cubic MoNbTi₂ (F-43m)
functional: r2SCAN
magnetic moment: 2.23 μB/formula unit

Sr3CoMnO6 (R-3c)
functional: r2SCAN
remark: another spin order may be lower
magnetic moment: 3.99 μB per formula unit

orthorhombic RuNi₂Fe₂Mn₃Zr₄ (Amm2)
functional: r2SCAN
magnetic moment: 0.00 μB per formula unit

FeNi (R-3m)
functional: revTPSS
net moment: 3.33 μB/formula unit

trigonal FeMn₅ (P-3m1)
functional: r2SCAN
total magnetic moment per formula unit: 2.23 μB

orthorhombic Al₂Ru₃Cr (Cmmm)
functional: r2SCAN
net magnetic moment: 1.07 μB/formula unit

UO3 (Pm-3m)
functional: HSE06
magnetic moment: 0.00 μB/formula unit

monoclinic ScSnF₅·H₂O (Cm)
functional: r²SCAN+rVV10
total spin moment per formula unit: 0.00 μB

CrB-type YSi (Cmcm)
functional: r2SCAN
magnetic moment per formula unit: 0.00 μB

monoclinic V₅C₂ (C2/c)
functional: PBEsol
net magnetic moment: 0.00 μB per formula unit

tetragonal Pt₄Cr (I4/m)
functional: r2SCAN
remark: not the ground state
magnetic moment: 2.88 μB per formula unit

monoclinic In₇La₂₄SbO₄₈ (Cm)
functional: r²SCANh
magnetic moment per formula unit: 0.00 μB

ScCrO2(OH)2 (Cc)
functional: r2SCAN
remark: the magnetic order is undecided
net magnetic moment: 3.00 μB/formula unit

orthorhombic MnCrO₄H₂ (Fdd2)
functional: r²SCAN+U
net moment: 1.00 μB/formula unit

rhombohedral Hg₂TlSbTe₄ (R-3m)
functional: r²SCAN+rVV10
net magnetic moment: 0.00 μB/formula unit

trigonal Sn₄Pt₃Ni (P-3m1)
functional: PBEsol
net moment: 0.00 μB/formula unit